Calculated properties

Sr2Mg12Ag7 (space group P-6)
functional: r²SCAN
density of states at the Fermi level: 0.44 per eV per atom

Ag2 In3 La3 Rh1 (space group P-62m)
functional: r²SCAN
density of states at the Fermi level: 0.83 per eV per atom

Mn2 Ru1 (space group P63/mmc)
functional: r²SCAN
density of states at the Fermi level: 0.79 per eV per atom

Sr2Ir4Ge3As (space group P-4m2)
functional: r²SCAN
density of states at the Fermi level: 0.43 per eV per atom

Ga2 Zr3 (space group P4/mbm)
functional: r²SCAN
density of states at the Fermi level: 0.66 per eV per atom

P2 Rh3 (space group P-4m2)
functional: r²SCAN
density of states at the Fermi level: 0.44 per eV per atom

Ga2 Rh1 Sr1 (space group Pnma)
functional: r²SCAN
density of states at the Fermi level: 0.26 per eV per atom

Pd1 Sc2 (space group Fd-3m)
functional: r²SCAN
density of states at the Fermi level: 0.73 per eV per atom

Au1 Ge1 Mg4 (space group P4/mmm)
functional: r²SCAN
density of states at the Fermi level: 0.32 per eV per atom

Pd1 Se2 Te2 (space group C2/m)
functional: r²SCAN+rVV10
density of states at the Fermi level: 0.37 per eV per atom

Mn1 Pd2 Pt8 (space group C2/m)
functional: r²SCAN
density of states at the Fermi level: 1.18 per eV per atom

Al1 Ir2 La1 Y1 (space group Imm2)
functional: r²SCAN
density of states at the Fermi level: 0.44 per eV per atom